With r²SCAN, we obtain for Sc4CoCu2Al in R-3m a field gradient Vzz (Co) of 1.79 ×10²¹ V/m², a field gradient's asymmetry (Co) of 0.00, a quadrupole coupling size (Co) of 18.2 MHz, a highest NQR line (Co) of 3.89 MHz, a field gradient Vzz (Cu) of -0.59 ×10²¹ V/m² and a field gradient's asymmetry (Cu) of 0.00.
Calculations on Sr2GaGe in P21/m with r²SCAN yield a field gradient Vzz (Ga) of 2.59 ×10²¹ V/m², a field gradient's asymmetry (Ga) of 0.23, a quadrupole coupling size (Ga) of 10.7 MHz, a highest NQR line (Ga) of 5.40 MHz, a field gradient Vzz (Ge) of 2.83 ×10²¹ V/m² and a field gradient's asymmetry (Ge) of 0.49.
With r²SCAN, we obtain for SrIrGe2Si in I4mm, no. 107 a field gradient Vzz (Sr) of 2.35 ×10²¹ V/m², a field gradient's asymmetry (Sr) of 0.00, a quadrupole coupling size (Sr) of 17.3 MHz, a highest NQR line (Sr) of 2.88 MHz, a field gradient Vzz (Ge) of 15.7 ×10²¹ V/m² and a field gradient's asymmetry (Ge) of 0.13.
With r²SCAN, we obtain for La5Rh2Ge5 in C2/m, no. 12 a field gradient Vzz (Rh) of 13.3 ×10²¹ V/m² and a field gradient's asymmetry (Rh) of 0.23.
With r²SCAN, we obtain for LiAl(PO4)F in P-1 a field gradient Vzz (F) of 9.01 ×10²¹ V/m² and a field gradient's asymmetry (F) of 0.69.
With r²SCAN+U, we obtain for Ba2Nd2Fe4O11 in Cmmm a field gradient Vzz (Ba) of 7.47 ×10²¹ V/m², a field gradient's asymmetry (Ba) of 0.83, a quadrupole coupling size (Ba) of 42.6 MHz and a highest NQR line (Ba) of 23.6 MHz.
Calculations on Cu2AsSe2S in Cmc21, no. 36 with r²SCAN yield a field gradient Vzz (Cu) of -2.69 ×10²¹ V/m², a field gradient's asymmetry (Cu) of 0.93, a quadrupole coupling size (Cu) of 14.3 MHz, a highest NQR line (Cu) of 8.11 MHz, a field gradient Vzz (As) of -14.6 ×10²¹ V/m² and a field gradient's asymmetry (As) of 0.09.
Calculations on SrSnVO5 in C2/c with r²SCAN+U yield a field gradient Vzz (V) of -4.74 ×10²¹ V/m², a field gradient's asymmetry (V) of 0.85, a quadrupole coupling size (V) of 5.97 MHz and a highest NQR line (V) of 1.18 MHz.